DFT results

Formula  Functional  Total magnetic moment [μB per formula unit]
spinel CuCr₄FeS₈  PBE  7.05